Q: What does r²SCAN with HSE06 band edges give for the a-HfSiO<sub>4</sub>/crystalline MoTaN<sub>2</sub> interface, interfacial oxygen 7 nm⁻² (remark: a learned potential made the glass; doubtful)?
A: The p-type Schottky barrier height is 3.306 eV.

Q: What does r²SCAN give for Ca<sub>2</sub>Co<sub>2</sub>Ge<sub>2</sub>N in C2/m, monoclinic?
A: The worst-axis resistivity scaling figure of merit ρ<sub>0</sub> × λ is 66.2 ×10⁻¹⁶ Ω m².

Task: estimate the r²SCAN result for NbMo<sub>4</sub> in C2/m, monoclinic.
Answer: PDOS(E<sub>F</sub>) of niobium 4d orbitals per eV per atom of Nb 0.38 and PDOS(E<sub>F</sub>) of molybdenum 4d orbitals per eV per atom of Mo 0.42

Task: estimate the r²SCAN result for Ga₂MoVHf₂ in P4̄m2, no. 115.
Answer: lowest optical phonon frequency at Γ (imaginary shown as negative) 95.18 1/cm

Task: estimate the revTPSS result for Ga4Se3S in P63mc (+2.4% biaxial strain in the (0001) plane).
Answer: theoretical energy gap 0.78 eV

Q: What does r²SCAN give for ordered Zn<sub>3</sub>In<sub>0.25</sub>Ga<sub>1.75</sub> in R-3m, rhombohedral?
A: The formation enthalpy is 0.14 eV/atom.

Q: What does r²SCAN+rVV10 give for pseudocubic Si3P4 in P-43m?
A: The formation enthalpy is -0.15 eV/atom.

Q: What does phonons alone in PBEsol, at 300 K give for NbCu<sub>2</sub> in P6/mmm, hexagonal?
A: The electron mean free path at room temperature is 15.7 nm.

Q: What does r²SCAN+rVV10 give for C<sub>9</sub>H<sub>9</sub>BrO in P2<sub>1</sub>/c, monoclinic?
A: The energy above the convex hull is 163 meV/atom, the cohesive energy of the solid is 4.88 eV/atom and the crystallographic density D<sub>x</sub> is 1.79 g/cc.

Task: estimate the PBEsol result for ordered MnCo<sub>2</sub>Si<sub>0.5</sub>Ge<sub>0.5</sub> in P4/mmm, tetragonal (+2% biaxial strain in the (001) plane).
Answer: theoretical energy gap 0.00 eV

Q: What does r²SCAN+rVV10 give for P42/mnm TiO2(110) on F-43m BN(110)?
A: The work of separation per unit area is 0.38 J m-2, the closest atomic contact across the interface is 1.51 Å and the interfacial dipole energy is -0.85 eV.

Task: estimate the r²SCAN result for YScO3 in Imma.
Answer: lowest optical phonon frequency at Γ (imaginary shown as negative) -100.5 1/cm

Task: estimate the r²SCAN result for CaNb(BO3)2 in R-3.
Answer: bandgap pressure coefficient α<sub>P</sub> -4.3 meV/GPa, theoretical band gap volume deformation potential 0.51 eV, theoretical change in the smallest direct energy gap per unit volumetric strain 0.52 eV, logarithmic volume derivative of the magnetic moment 0.15 and bulk modulus under hydrostatic loading 119 GPa

Q: What does r²SCAN shifted to the HSE06 gap give for Na<sub>3</sub>Cm<sub>2</sub>(BO<sub>3</sub>)<sub>3</sub> in Amm2, orthorhombic?
A: The n<sub>a</sub>(589 nm) is 1.78, the RI at 589 nm (along b) is 1.78 and the c-axis refractive index at 589 nm is 1.77.

Task: estimate the r²SCAN result for Hf<sub>12</sub>TlC<sub>8</sub>Sb<sub>8</sub> in R-3m, rhombohedral.
Answer: cell volume per atom 20.6 Å³ per atom

Q: What does LDA give for NaMgLa<sub>2</sub> in Pmm2, orthorhombic?
A: The formation enthalpy is 0.10 eV/atom.